When Cr11V4O24 (chromium vanadium oxide) in #146 is calculated with HSE06, the cell volume (hexagonal axes) is 1152 Å³, the number of atoms in the cell is 117 and the volume per atom is 9.850 Å³.

We ran r2SCAN on orthorhombic copper(II) telluride and found that its unit cell volume is 96.56 Å³ and its number of formula units Z is 2.

We ran r2SCAN on EuNi2Ge2 in I4/mmm and found that its volume of the unit cell is 168.7 Å³ and its number of formula units Z is 2.

When Li2O in Pn-3m is calculated with r2SCAN, the cell volume V (Z = 2) is 70.82 Å³.

When HfWSi2 (hafnium tungsten silicide) in #123 is calculated with PET-OMAD-S (machine-learned potential), the cell volume V (4 atoms) is 62.41 Å³ and the volume per atom is 15.60 Å³.

When CoNi3Pt12 intermetallic in #123 is calculated with r2SCAN, the unit-cell volume (Z = 1) is 230.1 Å³.

We ran PBE on Ga3InAlN5 in Cm and found that its unit cell volume is 216.9 Å³ and its number of formula units Z is 2.

We ran r2SCAN+rVV10 on C6H11Cd2Cl5N2O3 in #2 and found that its cell volume is 733.1 Å³, its number of formula units Z is 2 and its volume per atom is 12.64 Å³.

We ran r2SCAN on ThFe2SiC in Cmcm and found that its cell volume V is 294.6 Å³ and its number of formula units Z is 4.

We ran r2SCAN on MgCdBe2Te4 (magnesium cadmium beryllium telluride) in #82 and found that its cell volume is 447.4 Å³ and its number of formula units Z is 2.

We ran PET-MAD-S 1.6+D3(BJ) (machine-learned potential) on ordered InSe0.75S0.25 in #8 and found that its cell volume V is 456.2 Å³ and its number of atoms in the cell is 16.

We ran PBEsol on Be1 Cu2 S4 Si1 in #40 and found that its unit cell volume (Z = 4) is 524.1 Å³.

When Sr10Cu5W4MoO30 in I4/m is calculated with r2SCAN+U, the volume of the conventional unit cell is 1242 Å³, the number of formula units Z is 2 and the volume per atom is 12.42 Å³.

When CuOsF6 (copper osmium fluoride) in #163 is calculated with r2SCAN+U, the unit cell volume is 207.2 Å³, the number of formula units Z is 2 and the volume per atom is 12.95 Å³.

We ran PBE on MgPt8Ag intermetallic in #12 and found that its volume of the unit cell is 629.6 Å³, its number of formula units Z is 4 and its volume per atom is 15.74 Å³.

When Cs3Co2Fe3O10 (cesium cobalt iron oxide) in #5 is calculated with r2SCAN+U, the volume of the unit cell is 1410 Å³ and the number of atoms in the cell is 72.